Computed values

CsMnFeO6 (space group P312) | MS0 | total magnetic moment per atom: 0.44 μB per atom
interface of Zn0.8125Mg0.1875Se0.1875Te0.8125 with GaSb, coherently strained to (110)-oriented GaSb | HSE06 with spin–orbit coupling (remark: this method failed a lab check: barrier for electrons) | conduction-band offset (GaSb minus Zn0.8125Mg0.1875Se0.1875Te0.8125): -0.288 eV
Heusler Pd2HfSn (space group Fm-3m) | r²SCAN | cell volume per atom: 17.6 Å^3/atom
NaLi2AsO4 (space group Pmn21) | r²SCAN | elastic tensor component C44: 20.2 GPa | elastic tensor component C55: 46.9 GPa | elastic tensor component C66: 48.7 GPa
Fr2NaPuI6 (space group Fm-3m) | r²SCAN+rVV10 | electron effective mass for density of states calculations: 12 mₑ | N_c at 300 K: 9.8e+20 cm⁻³ | energy separation to the next conduction band of the same spin: 0.07 eV | hole DOS effective mass: 20 mₑ | VB effective density of states at 300 K: 2.3e+21 cm⁻³ | energy offset ΔE to the next same-spin valence band: 0.04 eV
HgSO4·3H2O (space group Cc) | r²SCAN with spin–orbit coupling | valence-band spin-splitting energy: 0.00 meV | SOC-induced conduction-band spin splitting: 0.00 meV
La12Ir6Sn (space group Im-3) | r²SCAN | ħω_p (intraband, unscreened): 1.55 eV | energy of the lowest-lying plasmon: 11.30 eV | −ε_1/ε_2 at 633 nm: 0.14 | total solar absorptance of an opaque surface: 43 % | VLT (10 nm film): 27 % | average imaginary part of the interband relative permittivity (800–2500 nm): 42
Bi2SbTe3 (space group P-3m1) | r²SCAN+rVV10 (remark: metallic, and in good metals electrons carry most of the heat) | bulk-to-shear modulus ratio: 1.59 | P-wave velocity V_P: 2.81 km/s | transverse acoustic velocity: 1.64 km/s | v_m: 1.82 km/s | θ_D: 167 K | minimum lattice thermal conductivity: 0.32 W m⁻¹ K⁻¹